Calculated properties

CuTiF6 (P2/c, #13) was studied in r²SCAN+U+rVV10, with HSE06's ε∞, where its maximum zone-center phonon frequency with LO-TO splitting equals 757 cm^-1 and its total width Δω of the hyperbolic spectral ranges equals 344 cm^-1.

Within r²SCAN, with HSE06's ε∞, Gd5Sc3O12 (P1) is found to have a maximum zone-center phonon frequency with LO-TO splitting of 657 cm^-1.